r2SCAN predicts that PdSrF$_4$ in I4/mcm, #140 (remark: By 300 K the gap moves by over half of itself, which is too much for a theory of second order) has a rms displacement along one axis (F, 0 K) of 6.5 pm, a rms displacement along one axis (F, 300 K) of 11.7 pm, a rms displacement along one axis (Sr, 0 K) of 4.1 pm, a rms displacement along one axis (Sr, 300 K) of 9.3 pm, a rms displacement along one axis (Pd, 0 K) of 3.7 pm and a rms displacement along one axis (Pd, 300 K) of 8.6 pm.

r2SCAN gives GaCuTeSe in Cc, #9 a rms displacement along one axis (Cu, 0 K) of 5.2 pm, a rms displacement along one axis (Cu, 300 K) of 12.4 pm, a rms displacement along one axis (Ga, 0 K) of 4.4 pm, a rms displacement along one axis (Ga, 300 K) of 10.2 pm, a rms displacement along one axis (Se, 0 K) of 4.2 pm and a rms displacement along one axis (Se, 300 K) of 9.7 pm.

r2SCAN gives HfZrO4 in P21 a rms displacement along one axis (O, 0 K) of 5.2 pm, a rms displacement along one axis (O, 300 K) of 7.0 pm, a rms displacement along one axis (Zr, 0 K) of 3.2 pm, a rms displacement along one axis (Zr, 300 K) of 5.6 pm, a rms displacement along one axis (Hf, 0 K) of 2.7 pm and a rms displacement along one axis (Hf, 300 K) of 5.5 pm.